Computed values

Calculations on Ag3La2 [Fdd2, No. 43] with r2SCAN meta-GGA yield a formation energy per atom of -0.21 eV/atom.
With r2SCAN meta-GGA, we obtain for AlGa6Ag12 [R-3, No. 148] a formation energy per atom of 0.03 eV/atom.
With HSE06 hybrid DFT, we obtain for GaInSSe2 [P3m1, No. 156] (remark: doubtful: it includes the strain energy of another functional's geometry) a formation energy per atom of -0.52 eV/atom.
With rVV10, we obtain for FeB-type thorium monosilicide a formation energy per atom of -0.62 eV/atom. Experiment gives it a formation enthalpy of -126 kJ/mol (298 K).
Calculations on ZnAu2SiSeTe3 [P1, No. 1] with HSE06 hybrid DFT (remark: doubtful: it includes the strain energy of another functional's geometry) yield a formation energy per atom of -0.16 eV/atom.
With r2SCAN meta-GGA, we obtain for Ga6Au2Pd [Immm, No. 71] a formation energy per atom of -0.30 eV/atom.
Calculations on Mn8O13F3 [Pm, No. 6] with r2SCAN+U yield a formation energy per atom of -2.01 eV/atom.
Calculations on w-BN [P63mc] with HSE06 hybrid DFT yield a formation energy per atom of -1.27 eV/atom. Measurements on it find a formation enthalpy of -262 kJ/mol (w-BN (wurtzitic), 298 K, derived from measured w-BN to h-BN transformation enthalpy, differential scanning calorimetry).
Calculations on HfAgLiCl6 [P-31c, No. 163] with r2SCAN meta-GGA yield a formation energy per atom of -1.80 eV/atom.
Calculations on Ru3Ba6O12Cl2 [P-3m1, No. 164] with r2SCAN meta-GGA yield a formation energy per atom of -2.32 eV/atom.
Calculations on ZrSc2O [Cmmm, No. 65] with r2SCAN+D3(BJ)-ATM yield a formation energy per atom of -1.62 eV/atom.
Calculations on Sn4CaS5 [Immm, No. 71] with r2SCAN+rVV10 yield a formation energy per atom of -0.88 eV/atom.
With AM05, we obtain for ordered Sr2AsBr0.5I0.5 [R-3m, No. 166] (remark: doubtful: it includes the strain energy of another functional's geometry) a formation energy per atom of -1.51 eV/atom.
Calculations on Ga5Rh6Si [Immm, No. 71] with r2SCAN meta-GGA yield a formation energy per atom of -0.71 eV/atom.
Calculations on MgCa3C6 [Pm, No. 6] with GGA-PBEsol yield a formation energy per atom of -0.04 eV/atom.
With r2SCAN meta-GGA, we obtain for Pt2ZrS3Se3 [P3m1, No. 156] (remark: doubtful: it includes the strain energy of another functional's geometry) a formation energy per atom of -0.80 eV/atom.
Calculations on AgCa4O5 [I4/m, No. 87] with r2SCAN+D3(BJ) (remark: doubtful: it includes the strain energy of another functional's geometry) yield a formation energy per atom of -2.68 eV/atom.
Calculations on Sn3Pt2Ba3 [Cmcm, No. 63] with r2SCAN meta-GGA yield a formation energy per atom of -0.84 eV/atom.
Calculations on Ga4Pt3MgBa2 [P-4m2, No. 115] with r2SCAN meta-GGA yield a formation energy per atom of -0.73 eV/atom.
Calculations on ordered ZnSe0.5Te0.5 [Pmc21, No. 26] with r2SCAN meta-GGA yield a formation energy per atom of -0.68 eV/atom.
Calculations on rock-salt potassium hydride with GGA-PBE yield a formation energy per atom of -0.20 eV/atom. In the lab, KH (Fm-3m) shows a formation enthalpy of -13.6 kcal/mol (298 K).
Calculations on Sc2PdAl [P4/mmm] with r2SCAN meta-GGA yield a formation energy per atom of -0.70 eV/atom.
With r2SCAN meta-GGA, we obtain for Nb3LaBa3O12 [R3m, No. 160] a formation energy per atom of -3.23 eV/atom.
Calculations on Sc6C2NS3 [C2/m, No. 12] with r2SCAN meta-GGA yield a formation energy per atom of -1.76 eV/atom.
With GGA-PBEsol, we obtain for ordered ZnS0.25Se0.25Te0.5 [P-42m, No. 111] a formation energy per atom of -0.53 eV/atom.
Calculations on Y3Zn2Ge4 [C2/m] with r2SCAN meta-GGA yield a formation energy per atom of -0.68 eV/atom.
With r2SCAN meta-GGA, we obtain for Y5As4S [I4/m] a formation energy per atom of -1.95 eV/atom.
Calculations on Ga4NP2As [Cm] with MACE-MPA-0 (machine-learned potential) yield a formation energy per atom of -0.30 eV/atom.
With HSE06+D3, we obtain for Mg2SmH7 [P41212, No. 92] a formation energy per atom of -0.44 eV/atom.
With r2SCAN+rVV10, we obtain for MgCdPo2 [R3m] a formation energy per atom of -0.51 eV/atom.
Calculations on NiCuF6 [R-3, No. 148] with r2SCAN+U yield a formation energy per atom of -1.74 eV/atom.
Calculations on Au7GaBi2 [P-4m2] with r2SCAN meta-GGA yield a formation energy per atom of 0.03 eV/atom.